DFT results

## Sc3P in Pnma, #62
r2SCAN results
volume of the conventional unit cell (16 atoms): 330.2 Å³

## HfTlAlBi2 in P-4m2, #115
PET-OMAD-S (machine-learned potential) results
volume of the conventional unit cell (Z = 1): 154.9 Å³

## Co5Cu4Ge2Sb in P3m1
PBEsol results
volume of the conventional unit cell: 144.2 Å³
number of formula units Z: 1
volume per atom: 12.02 Å³

## Pd3Pt7 in C2/m, #12
r2SCAN results
volume of the conventional unit cell: 303.0 Å³
number of formula units Z: 2

## Co3BeSi2P2 in R-3m, #166
r2SCAN results
volume of the conventional unit cell (hexagonal axes): 274.6 Å³
number of atoms in the cell: 24

## Pb2Sb2O7 in Imma, #74
r2SCAN+rVV10 results
volume of the conventional unit cell (Z = 4): 609.7 Å³

## AuAgSn4 in Imma, #74
r2SCAN results
volume of the conventional unit cell: 1218 Å³
number of atoms in the cell: 48

## Rb2KI3 in P-3m1
PBEsol results
volume of the conventional unit cell: 280.3 Å³
number of atoms in the cell: 6

## MnO2 in Pa-3, #205
r2SCAN results
volume of the conventional unit cell (Z = 4): 101.8 Å³
volume per atom: 8.480 Å³

## TiTe2 in P-3c1, #165
r2SCAN+rVV10 results
volume of the conventional unit cell: 2260 Å³
number of formula units Z: 26

## La2Cr2O3S2 in I4/mmm
PBEsol results
remark: not the ground state
volume of the conventional unit cell: 266.2 Å³
number of atoms in the cell: 18

## SrFe6Sb in P-1, #2
r2SCAN results
volume of the conventional unit cell (64 atoms): 1147 Å³

## ScGe2BiSe5 in R3m
r2SCAN+rVV10 results
volume of the conventional unit cell (hexagonal axes, 27 atoms): 686.4 Å³
volume per atom: 25.42 Å³

## K2(PF6)Br in C2/m, #12
r2SCAN results
volume of the conventional unit cell: 368.6 Å³
number of atoms in the cell: 20
volume per atom: 18.43 Å³

## Cd6S5Te in R3
PET-MAD-S 1.6+D3(BJ) (machine-learned potential) results
volume of the conventional unit cell (hexagonal axes): 948.5 Å³
number of atoms in the cell: 36

## orthorhombic perovskite BaTiO3
PBEsol results
volume of the conventional unit cell: 127.8 Å³
number of formula units Z: 2
volume per atom: 12.78 Å³

## SrPt4Si4 in I422, #97
r2SCAN results
volume of the conventional unit cell (Z = 2): 326.5 Å³

## KNbSe3 in P21/c
r2SCAN+rVV10 results
volume of the conventional unit cell (Z = 4): 568.2 Å³
volume per atom: 28.41 Å³

## CsAu in Pm-3m, #221
PET-OMAD-S (machine-learned potential) results
volume of the conventional unit cell (2 atoms): 71.93 Å³

## AlIn2GaTeSeS2 in Pm
LDA results
volume of the conventional unit cell (8 atoms): 185.3 Å³
volume per atom: 23.17 Å³

## Li4ZrS4 in I-42m, #121
HSE06 results
volume of the conventional unit cell: 395.7 Å³
number of atoms in the cell: 18

## TaNbS5 in I4mm, #107
PBEsol results
volume of the conventional unit cell (14 atoms): 470.1 Å³

## Ca3Bi2Ge3O12 in Ia-3d, #230
r2SCAN results
volume of the conventional unit cell (Z = 8): 2186 Å³

## Ce6IrO12 in R-3, #148
PBEsol results
volume of the conventional unit cell (hexagonal axes, Z = 3): 813.9 Å³